DFT results

We ran r2SCAN with spin–orbit coupling on BaFe₂O(BO₃)₂ in R32 and found that its anisotropy constant K is -0.32 MJ/m³ and its magneto-crystalline anisotropy energy E_MCA is -0.19 meV per magnetic atom.

We ran r2SCAN+rVV10 on Ba₃Pt₂ in R3̄m and found that its imaginary part of the interband dielectric function at 3 eV is 6.4 and its imaginary part of the interband dielectric function at 5 eV is 4.5.

When Li2BaSe2 in P-3m1 is calculated with r2SCAN, the E_form is -1.78 eV per atom.

We ran BEEF-vdW on ordered ZrSe₁.₅Te₀.₅ in P3m1 and found that its E_form is -1.22 eV per atom.